Formula & Space group & Case & Functional & Remark & Result \\
\hline
Bi6 Hf1 O16 P2 & C2 & - & r²SCAN & without LO-TO splitting & top zone-centre optical mode 1118 cm⁻¹ \\
B2 In5 Sb7 & I4̄m2 & - & PET-OMat-S (machine-learned potential) & without LO-TO splitting & top zone-centre optical mode 432 cm⁻¹ \\
CaYPd4In2 & P-6m2 & (10-10) surface, ending in half a plane of In over CaPd2 & r²SCAN & - & WF 3.74 eV \\
Cs2 Cu3 F10 Ni1 & P1̄ & - & r²SCAN+U & - & magnetic moment 0.06 μ_B/atom \\